* orthorhombic Ni2SnSb (Pmmn): DFT-r2SCAN unit cell volume (Z = 2) 136.0 Å³
* wurtzite ZnSe: DFT-PBEsol volume of the unit cell (Z = 2) 89.69 Å³
* theta-Fe3C: SevenNet-0 (machine-learned potential) unit cell volume (16 atoms) 151.8 Å³
* trigonal VMo2Si3C6 (P3m1): DFT-PBEsol cell volume (Z = 1) 133.9 Å³
* WSTe (Cm): r2SCAN+rVV10 conventional cell volume 260.9 Å³, number of formula units Z 4
* SrFeSO2 (P4/mmm): DFT-PBE unit cell volume 73.43 Å³, number of atoms in the cell 5
* LiCoFeF6 (P321): r2SCAN+U unit cell volume 295.6 Å³, number of formula units Z 3
* tetragonal Cu2ZnBr4 (P-42m): OFR2 unit cell volume 169.9 Å³, number of formula units Z 1, volume per atom 24.27 Å³